Task: estimate the MACE-MPA-0 (machine-learned potential) result for tetragonal Sn2Au2Nd (I4/mmm, no. 139).
Answer: volume of the unit cell (Z = 2) 246.5 Å³

Q: What does PBEsol give for trigonal ordered Hg0.5Zn0.5Se (P3m1, no. 156)?
A: The unit cell volume is 102.3 Å³ and the number of atoms in the cell is 4.